First-principles data

According to r²SCAN + spin-orbit coupling, Hf3FeZn2 (Cmmm, no. 65) has a magnetocrystalline anisotropy energy per unit volume of 0.77 MJ/m³ and a MAE of 0.50 meV per magnetic atom.
At the r²SCAN + spin-orbit coupling level, C2H3MnN9O (P21/c, no. 14) shows a magnetocrystalline anisotropy energy per unit volume of 0.021 MJ/m³ and a MAE of 0.020 meV per magnetic atom.
According to r²SCAN + spin-orbit coupling, MgCoGa (Imma, no. 74) has a magnetocrystalline anisotropy energy per unit volume of 0.57 MJ/m³, a MAE of 0.16 meV per magnetic atom, a μ₀H_a of 3.9 T, a magnetic hardness parameter κ of 2.28, a theoretical maximum energy product of 28 kJ/m³ and a spin part of the magnetisation of 0.37 T.
At the r²SCAN + spin-orbit coupling level, Na3In3VCl8 (R-3m, no. 166) shows a magnetocrystalline anisotropy energy per unit volume of -0.0011 MJ/m³, a MAE of -0.0027 meV per magnetic atom and a spin part of the magnetisation of 0.09 T.